First-principles data

| formula | symmetry | system | theory | remark | result |
|---|---|---|---|---|---|
| C11H17NSe3 | P1 | - | HSE06+D3 | doubtful: the cell isn't fully relaxed | volume per atom 11 A^3/atom |
| Pb2Bi2Se5 | P-3m1 | holes | HSE06+SOC | - | S (900 K, doping 1e+19 cm⁻³) 254 μV/K; S (900 K, doping 1e+20 cm⁻³) 293 μV/K; S (900 K, doping 1e+21 cm⁻³) 119 μV/K |